Calculated properties

Compound	Symmetry	Functional	Remark	Result
ilmenite-type ZnSnO3	-	PET-OMat-S (machine-learned potential)	-	conventional cell volume (hexagonal axes, Z = 6) 357.8 Å³; volume per atom 11.93 Å³
Cd4MgZnSe2Te4	P3m1	GGA-PBEsol	-	conventional cell volume (Z = 1) 366.1 Å³; volume per atom 30.51 Å³
TmCo5P3	Pnma	r²SCAN	-	conventional cell volume 427.0 Å³; number of atoms in the cell 36
W8OsSi18	I4/mmm	r²SCAN	-	conventional cell volume (Z = 2) 721.4 Å³
Mg2SnZn3S3Se3	P31m	PET-OMAD-S (machine-learned potential)	-	conventional cell volume 282.8 Å³; number of formula units Z 1
Na2NiO2	Cmc2_1	r2SCAN+U+rVV10	-	conventional cell volume (Z = 4) 229.2 Å³
Ba2CaAu4Ga3	P-4m2	r²SCAN	-	conventional cell volume (Z = 1) 245.7 Å³
LaScPtSi2	I-4m2	GGA-PBEsol	-	conventional cell volume (Z = 2) 192.0 Å³
Mo2Ag2CoAl3	P4mm	r²SCAN	-	conventional cell volume 120.7 Å³; number of atoms in the cell 8
RuNiSi4	P4/mmm	GGA-PBE	-	conventional cell volume 85.54 Å³; number of atoms in the cell 6; volume per atom 14.26 Å³
ScLaBiAlO6	R3	GGA-PBE	-	conventional cell volume (hexagonal axes, 30 atoms) 407.3 Å³
Dy2Fe12Al5	R3m	r²SCAN	-	conventional cell volume (hexagonal axes) 821.4 Å³; number of formula units Z 3
BaGa4Se7	Pc	MS2	-	conventional cell volume 642.0 Å³; number of atoms in the cell 24
Mg2CuZn3	P4_332	r²SCAN	-	conventional cell volume (Z = 4) 368.9 Å³; volume per atom 15.37 Å³
Ba2CaSe3	P-3m1	r²SCAN	-	conventional cell volume (6 atoms) 198.0 Å³; volume per atom 33.00 Å³
δ-TaN	-	MS2	-	conventional cell volume (8 atoms) 83.92 Å³
Ba3Tl2O5Se	P4/mmm	r²SCAN	-	conventional cell volume (Z = 1) 222.2 Å³; volume per atom 20.20 Å³
SnTiSi2O8	I-4m2	GGA-PBE	-	conventional cell volume 254.0 Å³; number of formula units Z 2
CaCoNiSi2	I-4m2	r²SCAN	-	conventional cell volume (Z = 2) 150.6 Å³
Zr2N2Po	I4/mmm	r²SCAN	-	conventional cell volume 181.4 Å³; number of formula units Z 2; volume per atom 18.14 Å³
NaAu2AsP2	C2/c	r2SCAN+rVV10	-	conventional cell volume (24 atoms) 485.5 Å³
Cd3Sn3S4Se2	C2/m	PET-MAD-S 1.6 (machine-learned potential)	-	conventional cell volume (24 atoms) 559.8 Å³
BaSrGe4As4	P2/m	LDA	-	conventional cell volume 234.3 Å³; number of formula units Z 1; volume per atom 23.43 Å³
C15 CeAl2	-	PBE0	-	conventional cell volume 525.4 Å³; number of atoms in the cell 24; volume per atom 21.89 Å³
SrEuNb2O6	Imm2	r²SCAN	-	conventional cell volume 260.6 Å³; number of atoms in the cell 20
HfPt2	P6_3/mmc	GGA-PBE	-	conventional cell volume (6 atoms) 104.3 Å³
Li2BaP2	Fmmm	GGA-PBEsol	-	conventional cell volume 390.8 Å³; number of atoms in the cell 20; volume per atom 19.54 Å³
Lu2TiS5	C2/m	rev-vdW-DF2	-	conventional cell volume (16 atoms) 364.5 Å³; volume per atom 22.78 Å³
Hf2Ag7Au	Amm2	GGA-PBEsol	doubtful: it relaxed to a cell whose proportions differ from the given one's by over 8%	conventional cell volume 351.2 Å³; number of atoms in the cell 20
Ti4IrAl5	P4/mmm	r²SCAN	-	conventional cell volume 156.8 Å³; number of atoms in the cell 10; volume per atom 15.68 Å³
Hf3Nb3C4	P3m1	r²SCAN	-	conventional cell volume (Z = 1) 142.5 Å³; volume per atom 14.25 Å³
Ca3Hg4Po	P-3m1	r²SCAN	-	conventional cell volume (Z = 2) 457.0 Å³; volume per atom 28.56 Å³